Compound, Symmetry, Case, Method, Remark, Result
Li3Ni3IO8, R-3m, -, r²SCAN+U, -, electron density of states mass 0.69 m_e; effective density of conduction states at 300 K 1.4e+19 per cm³; distance to the next conduction band of its spin 0.82 eV; hole mass 7.6 m_e; hole density of states mass 14 m_e; effective density of valence states at 300 K 1.4e+21 per cm³
Co10Ge3O16, R-3m, at 300 K, r²SCAN+U, -, cubic forces at classical thermal displacements percent of harmonic 16; four phonon percent of heat carrying phonons scattering 5; tunnelling percent of conductivity 7
Ba3U2PuO9, Cm, -, r²SCAN+U shifted to the HSE06 gap, -, refractive index at 589 nm (along b) 2.32; refractive index at 589 nm (at 13° from a) 2.34; refractive index at 589 nm (at 13° from c) 2.38
fluorite CaF2, -, F interstitial next to a vacancy on the Ca sublattice, HSE06, v_Ca–F_i(-3) may not be converged; shallow levels aren't counted, lowest stable charge -3 e